Task: estimate the PET-OMat-S (machine-learned potential) result for CsBiS2 in R3m.
Answer: K_0 35 GPa

Task: estimate the r2SCAN result for MgZn3Se4 in Pmn21.
Answer: K_0 60 GPa

Task: estimate the r2SCAN result for Sc2GaGe in Amm2.
Answer: K_0 92 GPa

Q: What does r2SCAN+U give for Magnéli phase V9O17?
A: The K_0 is 214 GPa.

Q: What does r2SCAN+rVV10 give for Ag2SnTeS2 in Cmc2_1?
A: The K_0 is 51 GPa.

Task: estimate the r2SCAN result for NbOF3 (niobium oxide trifluoride) in P2_12_12_1.
Answer: K_0 35 GPa

Q: What does r2SCAN+U give for Pb3Fe2(PO4)4 in P2_1/c?
A: The K_0 is 82 GPa.

Q: What does PBEsol give for intermetallic Fe4RuIrAl6 in I4/mmm?
A: The K_0 is 198 GPa.